Calculated properties

film of SiO2 (100) [I-42d] on BaTiF6 (01-12) [R-3m] / r2SCAN+rVV10 / shortest distance across the interface: 1.64 Å
Cs8Cd8MnIn7F48 (P-1, #2) / r2SCAN / calculated density: 4.83 g/cm3 / energy above the convex hull of competing phases: 5 meV/atom / cohesive energy of the solid: 3.85 eV atom⁻¹
Hf2Co2Au (P4/mbm), (100) surface, 10.4 Å film / LDA / work function φ: 4.11 eV
ScBiSb2S3Te3 (Pm) / PET-MAD-S 1.6+D3(BJ) (machine-learned potential) / atomic volume: 28.5 Å³ per atom
La5PdGa2 (Pbam, #55) / r2SCAN / d_NN(La–Pd): 2.91 Å / d_NN(La–Ga): 3.22 Å
Mn2CoPo3 (P6_3/mcm, #193) / r2SCAN / atomic volume: 24.8 Å³ per atom
Ba2Au4ZnIn3 (P-4m2, #115) / r2SCAN / mean Bader charge on barium atoms: 1.34 e / mean Bader charge on gold atoms: -1.03 e / mean Bader charge on zinc atoms: 0.26 e / mean Bader charge on indium atoms: 0.39 e
BaAuIn2Sn (Imm2) / r2SCAN / In 5p orbital occupancy per atom: 2.3 / occupied In 5p band center relative to the Fermi level: -2.86 eV / Sn 5s orbital occupancy per atom: 1.5 / occupied Sn 5s band center relative to the Fermi level: -7.14 eV / Sn 5p orbital occupancy per atom: 2.9 / occupied Sn 5p band center relative to the Fermi level: -2.83 eV